Compound, observed, Functional, a-axis lattice constant [angstrom]
sillenite-type Bi12GeO20, a = 10.14 Å (single crystal), DFT-LDA, 9.991